Calculated properties

compound  symmetry  system  method  remark  result
NaGaPaCl₆  P-31c, no. 163  -  r2SCAN+rVV10  -  hull distance 63 meV/atom; cohesive energy (E_coh) 4.01 eV per atom; crystal density 3.38 g cm⁻³; ΔHf (incl. SOC) -1.908 eV per atom
NaAsTeO₅  P-1, no. 2  -  r2SCAN shifted to the HSE06 gap  -  E_onset (direct absorption, α = 1/μm) 4.81 eV; calculated optical absorption onset relative to Eg 0.17 eV; E_onset (direct absorption, α = 10/μm) 5.01 eV; absorption coefficient at 589 nm from direct transitions 0.00 per μm; limiting efficiency of a 0.5-micrometre-thick solar cell based on the direct absorption spectrum 0.0 %
Ti₃Pt₅  Fmmm, no. 69  -  r²SCAN  -  Fermi-level density of states g(EF) in the presence of SOC 0.47 per eV per atom; cohesive energy per atom with spin-orbit coupling (SOC) 5.90 eV per atom
Ru₃Sn₇  Im-3m, no. 229  -  vdW-DF2  -  E_form 0.0 eV per atom
BaMg₃  Fm-3m, no. 225  (110)-oriented surface, 16.5 Å film  TM  -  calculated VBM–CBM gap 0.0 eV
La₂MgO₄  I4/mmm, no. 139  -  r²SCAN  -  G 86.6 GPa; Young's modulus 218 GPa; Poisson's ratio (μ) 0.26; crystal density 6.40 g cm⁻³; bulk modulus (K) 148 GPa; elastic anisotropy (universal index) 0.09
Rb₂Pu₂O₇  Imma, no. 74  -  r²SCAN  -  hull distance 25 meV/atom; cohesive energy (E_coh) 5.12 eV per atom; crystal density 6.67 g cm⁻³; ΔHf (incl. SOC) -2.660 eV per atom
ScB12H12  C2/c  -  HSE06  -  calculated Eg (direct) 2.40 eV
YMg(110) contact on Si₃Ge(112) [diamond structure (110)]  -  -  r2SCAN+rVV10 with HSE06 band edges  this method failed a lab check: a barrier's change between two metals on one substrate  n-type Schottky barrier 0.28 eV; p-type Schottky barrier 0.55 eV
HgCdTe₂  Cm, no. 8  missing Te atom, site 2a at 0.44 0 0.81  HSE06  further charges may be stable  (0/2+) CTL above the VBM 0.65 eV; (0/2+) CTL below the CBM 0.07 eV
IrH₂F₆  P2₁/c, no. 14  -  r2SCAN+rVV10  -  hull distance 30 meV/atom; cohesive energy (E_coh) 3.55 eV per atom; crystal density 5.33 g cm⁻³; ΔHf (incl. SOC) -1.620 eV per atom; cohesive energy per atom with spin-orbit coupling (SOC) 3.49 eV per atom
BaRh₂GeP  -  (100)-cut slab, about 8 Å thick  GAM  -  density of states within about 0.2 eV of the Fermi energy 0.530 states/eV per atom